First-principles data

With DFT-HSE06, we obtain for triclinic NbOF3 in P-1 a calculated band gap of 5.46 eV.
With r²SCAN+U+rVV10, we obtain for triclinic KFeH4P4O14 in P-1 a ΔH_f of -2.07 eV per atom.
Calculations on cubic MnPdNi4 in F-43m (noncoplanar tetrahedral spin state) with DFT-r2SCAN yield an electronic DOS in a window of about ±0.4 eV centered on the Fermi energy of 1.192 states/eV per atom and a largest atomic spin magnetic moment of 4.091 μB.
With DFT-r2SCAN, we obtain for Ca2La2MgTi3O12 in P1 a r2SCAN high-frequency relative permittivity of 5.08.
With r²SCAN+U+rVV10, we obtain for triclinic CsCd2MnI8 in P-1 a width of the fully spin-polarized energy window below the VBM of 0.09 eV and an opposite-spin conduction band edge above the CBM of 2.48 eV.
Calculations on the Fm-3m lead selenide (100)/Fm-3m magnesium oxide (100) heterojunction, fit 2 with r²SCAN+rVV10 with HSE06 band edges yield a valence band step from MgO to PbSe of 2.13 eV and a conduction band step from MgO to PbSe of -4.25 eV.
With DFT-HSE06, we obtain for triclinic InAlSi2S6 in P1 a calculated smallest direct gap of 3.93 eV.
With HSE06 + spin-orbit coupling, we obtain for electrons as charge carriers in trigonal La3Ga3Al2SnO14 in P321 a maximum PF/τ at room temperature of 2.6 ×10¹⁰ W/(m K² s), a maximum PF/τ at 600 K of 7.4 ×10¹⁰ W/(m K² s) and a maximum PF/τ at 900 K of 13 ×10¹⁰ W/(m K² s).
With GW (G0W0 from r²SCAN), we obtain for monoclinic Sr2Zn2P3 in C2/m a calculated band gap of 1.04 eV.
Calculations on trigonal Tl2Pd3PtTe6 in P-3m1 with r²SCAN+rVV10 yield a magnetization M of 0.00 μB per atom.
With DFT-r2SCAN, we obtain for orthorhombic YNi4Pt in Cmmm a smallest nickel–nickel separation d_min of 2.39 Å, a nearest-neighbour Ni–Pt distance of 2.54 Å and a nearest-neighbour Y–Ni distance of 2.84 Å.
With DFT-r2SCAN, we obtain for trigonal MgZnSeS in P3m1 a maximum phonon frequency of 396 cm⁻¹, a maximum longitudinal phonon frequency at the Gamma point of 396 cm⁻¹, an arithmetic mean of the phonon frequencies of 199 cm⁻¹, a Debye temperature θ_D from the average phonon frequency of 381 K, a maximum phonon gap of 26 cm⁻¹ and an energy of zero-point lattice vibrations of 36.9 meV per atom.